First-principles data

| formula | space group | system | theory | remark | result |
|---|---|---|---|---|---|
| C18H14F4I2N4 | C2/m, monoclinic | - | r2SCAN+rVV10 | - | nearest neighbours (C–H) 1.08 Å; nearest neighbours (C–F) 1.34 Å; nearest neighbours (C–N) 1.34 Å; nearest neighbours (C–C) 1.39 Å; nearest neighbours (C–I) 2.08 Å |
| BaP3 | C2/m, monoclinic | Ge substitutional on P, Wyck. 4i, x/a = 0.41, y/b = 0, z/c = 0.02 | r2SCAN+rVV10 with HSE06 band edges | - | unpaired electrons (charge +1) 0.00; unpaired electrons (charge 0) 1; unpaired electrons (charge -1) 0.00 |
| TaZrMg2N4 | Imma, orthorhombic | Imma atomic arrangement with 46% mixed pairs | HSE06 hybrid DFT | - | density of states within about 0.4 eV of the Fermi level 0.174 states/eV per atom |
| InAlP2 | I-42d | Mg on In's site, in the growth that favours it most | r2SCAN with HSE06 band edges | - | formation energy with Fermi level at valence band top (charge +1) 2.23 eV; formation energy with Fermi level at valence band top (charge 0) 1.47 eV; formation energy with Fermi level at valence band top (charge -1) 1.52 eV |
| Hf3Cr2Ga6 | Pmmn | (012) surface | r2SCAN meta-GGA | - | surface energy 1.7 J/m² |
| AgGeTeO6 | C2/c, monoclinic | - | HSE06 hybrid DFT | - | theoretical least direct gap 2.11 eV; theoretical band gap with spin-orbit coupling 2.07 eV |
| Y3WB7 | Cmcm | - | HSE06+SOC | - | undoped Seebeck coefficient (c, 300 K) -32 μV/K; undoped Seebeck coefficient (c, 600 K) -16 μV/K; undoped Seebeck coefficient (c, 900 K) -6 μV/K |
| ThHTeI | R3m, rhombohedral | - | r2SCAN+rVV10 | - | rms displacement along one axis at 298 K (Th) 0.089 Å; rms displacement along one axis at 298 K (H) 0.158 Å; rms displacement along one axis at 298 K (Te) 0.101 Å; rms displacement along one axis at 298 K (I) 0.110 Å |
| SnCdSbAs | Cc, monoclinic | - | r2SCAN+rVV10 | - | elastic constant (C11) 84.8 GPa; elastic constant (C12) 26.1 GPa; elastic constant (C13) 41.3 GPa; elastic constant (C22) 84.8 GPa; elastic constant (C23) 41.3 GPa; elastic constant (C33) 68.4 GPa |
| antifluorite Mg2C | - | biaxial ε∥ = +3%, (001) plane | BLYP | doubtful | mean electronic relative permittivity 9.253; long-wavelength refractive index (mean over directions) 3.042 |
| KUO2S | P4mm | - | r2SCAN meta-GGA | - | formation energy -2.7 eV per atom |
| AuGeTe3 | C2/m, monoclinic | - | r2SCAN+rVV10 | - | unscreened plasma energy of free electrons 2.50 eV; least unscreened plasma energy over polarisations 1.12 eV; lowest plasmon 16.04 eV; sunlight absorbed by an opaque piece 57 %; daylight through a 10 nm film 35 %; width of hyperbolic range 0.12 eV |